Calculated properties

Au3SbSe4 (space group No. 121)
functional: HSE
volume of the unit cell: 431.8 Å³
number of formula units Z: 2

Na2TaSbO6 (space group No. 14)
functional: GGA-PBE
unit cell volume (Z = 2): 239.1 Å³